Formula & Symmetry & Theory & Remark & Result \\
\hline
monoclinic Mg$_2$Au$_4$SiGeS$_6$Se$_2$ & Cm & DFT-HSE06 & - & unit cell volume 730.0 Å³; number of atoms in the cell 32 \\
TiPdSi & P-6m2 & PET-OMAD-S (machine-learned potential) & - & unit cell volume 43.31 Å³; number of formula units Z 1; volume per atom 14.44 Å³ \\
cubic Fe$_3$MnSr$_4$O$_{12}$ & Im$\bar{3}$m & r²SCAN+U & - & unit cell volume (Z = 2) 454.4 Å³ \\
ThAu2Pb & Fm-3m & DFT-PBE & - & unit cell volume 387.8 Å³; number of atoms in the cell 16; volume per atom 24.24 Å³ \\
cubic helium & Pm$\bar{3}$n & HSE06+D3 & doubtful: two programs disagree under rVV10 & unit cell volume 289.3 Å³; number of atoms in the cell 8 \\
rhombohedral ZnNiO$_2$ & R$\bar{3}$m & rev-vdW-DF2 & - & unit cell volume (hexagonal axes) 277.7 Å³; number of formula units Z 6 \\
rhombohedral AuNi & R$\bar{3}$m & EAM (force field) & - & unit cell volume (hexagonal axes, Z = 3) 85.64 Å³; volume per atom 14.27 Å³ \\
rhombohedral PuCm$_2$O$_5$ & R$\bar{3}$m & DFT-r2SCAN & - & unit cell volume (hexagonal axes) 342.7 Å³; number of atoms in the cell 24 \\